DFT results

Compound, Space group, Method, Result
Al3As2GaSb2, "P3m1, No. 156", HSE06, volume of the unit cell 208.6 Å³; number of formula units Z 1
CaMn2O8, "P-3m1, No. 164", r²SCAN+rVV10, volume of the unit cell (11 atoms) 154.2 Å³